When a TaO$_2$(100)/InTaO$_4$(010) stack is calculated with r2SCAN+rVV10, the shortest distance across is 1.97 Å and the interface dipole is 1.10 eV. We ran r2SCAN+rVV10 on a PtGe$_2$(010)/CuFeO$_2$(01$\bar{1}$2) stack and found that its shortest distance across is 1.88 Å and its interface dipole is -0.12 eV. When P4/nmm BiOCl(001) on Cmc21 Bi2SiO5(100) is calculated with r2SCAN+rVV10, the shortest distance across is 2.99 Å and the interface dipole is -0.375 eV. We ran r2SCAN+rVV10 on a NiSi(001)/ScAlN$_2$(010) [wurtzite (10-10)] stack and found that its shortest distance across is 1.78 Å and its interface dipole is 2.50 eV.